Calculated properties

| Formula | Symmetry | Case | Method | Remark | Result |
|---|---|---|---|---|---|
| tetragonal Cu2MnSiSe4 | I-42m, tetragonal | +1.6% (001) biaxial strain | r2SCAN+rVV10 | - | calculated band gap 0.88 eV |
| tetragonal Cs2K2TeO5 | P4_2/mnm, tetragonal | - | r2SCAN | - | first-neighbor distance r(Te–O) 1.87 Å; first-neighbor distance r(K–O) 2.69 Å; first-neighbor distance r(Cs–O) 2.89 Å |
| hexagonal NbV2B6 | P6/mmm, hexagonal | - | r2SCAN | - | electric field gradient (EFG) Vzz at niobium nuclei 3.17 ×10²¹ V/m²; niobium electric field gradient (EFG) asymmetry parameter 0.00; magnitude of CQ(Nb) 24.5 MHz; highest Nb NQR frequency 4.09 MHz; electric field gradient (EFG) Vzz at vanadium nuclei 2.20 ×10²¹ V/m²; vanadium electric field gradient (EFG) asymmetry parameter 0.00 |
| tetragonal MgGaAlTe4 | I-4, tetragonal | - | r2SCAN+rVV10 shifted to the HSE06 gap | - | n(0) 2.68; electronic part of the relative permittivity (εel) 7.17; index of refraction n for 589 nm light 2.98; optical anisotropy Δn in the long-wavelength limit 0.026; birefringence value (Δn) at λ = 589 nm 0.060; direct-transition absorption onset at α = 1 × 10⁴ cm⁻¹ 2.59 eV |
| hexagonal CaAg3Ga2 | P6/mmm, hexagonal | - | r2SCAN | - | unscreened free-carrier plasma energy ħω_p 5.59 eV; minimum Drude plasma frequency over polarization directions 4.72 eV; ħω of the lowest plasmon 11.48 eV; plasmonic figure of merit −ε′/ε″ at 633 nm 0.62; solar absorptance αs (opaque) 27 %; daylight transmission at 10 nm thickness 27 % |
| rhombohedral K4Au7Ge2 | R-3m, rhombohedral | - | r2SCAN | - | 3p-projected electron count per K site in the occupied bands 6.0; occupied K 3p band center relative to the Fermi level -15.45 eV; 5d-projected electron count per Au site in the occupied bands 9.8; occupied Au 5d band center relative to the Fermi level -4.56 eV; 4s-projected electron count per Ge site in the occupied bands 1.5; occupied Ge 4s band center relative to the Fermi level -9.11 eV |
| orthorhombic HfMnZn2 | Pmm2, orthorhombic | - | r2SCAN | - | calculated density 9.64 g/cm³; E_hull (compound itself excluded from the hull) 31 meV per atom; E_coh per atom 3.33 eV atom⁻¹; Fermi-level density of states 0.50 per eV per atom |
| orthorhombic Ba6Cu2Al | Immm, orthorhombic | - | r2SCAN | - | electronic DOS at the Fermi energy 0.80 per eV per atom |
| Sr6Al7O16F | I-42d | O on F's site, in the growth that favours it most | r2SCAN with HSE06 band edges | further charges may be stable | formation energy (charge 0, Fermi level at VBM) 1.19 eV; formation energy (charge -1, Fermi level at VBM) 4.33 eV |
| monoclinic CuSb(PO4)2 | P2_1/m, monoclinic | - | r2SCAN | - | B/G 1.23; longitudinal speed of sound 4.46 km/s; vt 2.78 km/s; Debye sound velocity vD 3.07 km/s; θ_Debye 395 K; κL,min 1.0 W/m·K |
| zinc-blende aluminum antimonide (110) on hexagonal SrCuAs(10-10) | - | - | r2SCAN+rVV10 | - | work of separation per unit area 0.70 J/m²; smallest cross-interface atomic separation 2.29 Å; interface dipole 0.49 eV |
| tetragonal rubidium tetraperoxotantalate | I-42m, tetragonal | - | r2SCAN | - | conduction-band effective mass 1.50 m_0 |
| monoclinic RbIn5S8 | C2/m, monoclinic | point defect In_{i}, at the defect's most favorable μ limit | r2SCAN with HSE06 band edges | further charges may be stable | formation energy with the Fermi level at midgap 0.12 eV |
| orthorhombic ordered Cd0.5Zn0.5Se | Pmn2_1, orthorhombic | - | PBEsol | - | atomic volume 25.0 Å3/atom |
| monoclinic yttrium tantalate (001) on pyrochlore calcium pyrotantalate (100) | - | - | r2SCAN+rVV10 with HSE06 band edges | - | VBO (YTaO4 − Ca2Ta2O7) -1.18 eV; CBO (YTaO4 − Ca2Ta2O7) 0.743 eV |
| tetragonal La3CeCu2O8 | P4mm, tetragonal | - | r2SCAN+U | - | calculated band gap 0.00 eV |